DFT results

formula & space group & system & functional & remark & energy of formation [eV per atom] \\
\hline
Au$_{4}$GaGe & P2/m & - & r2SCAN meta-GGA & - & 0.0 \\
SrRuTaO$_{6}$ & P312 & - & r2SCAN meta-GGA & - & -2.4 \\
Zr$_{2}$As$_{5}$ & Cmcm & - & r2SCAN+rVV10 & - & -0.8 \\
GaV$_{4}$Te$_{4}$Se$_{4}$ & F-43m & - & r2SCAN meta-GGA & - & -0.7 \\
In$_{3}$Ga$_{2}$SbAs$_{4}$ & Cm & - & BLYP+D3 & doubtful: it includes the strain energy of another functional's geometry & -0.3 \\
La$_{3}$Pt$_{2}$Au$_{3}$ & Cmcm & - & r2SCAN meta-GGA & - & -1.0 \\
MnCoP$_{2}$ & Pmc2$_{1}$ & - & r2SCAN meta-GGA & - & -0.5 \\
Ba$_{2}$Ag$_{5}$In$_{4}$ & Fmmm & - & r2SCAN meta-GGA & - & -0.3 \\
Be$_{2}$Zn$_{2}$TeS$_{3}$ & Cm & - & HSE06 hybrid DFT & - & -0.9 \\
HfNiRhIr & Pmmm & - & r2SCAN meta-GGA & - & -0.7 \\
BiSbNb2O8 & Cm & 2 + 2 superlattice & MS0 & doubtful: it includes the strain energy of another functional's geometry & -2.2 \\
LaAu$_{4}$In$_{2}$ & I4/mmm & - & DFT (PBEsol) & - & -0.5 \\